[HSE06] ordered CaAl0.5Ga3.5 (C222) (remark: doubtful: it includes the strain energy of another functional's geometry): mixing energy relative to CaAl4 and CaGa4 in the I4/mmm structure = -12.77 meV atom⁻¹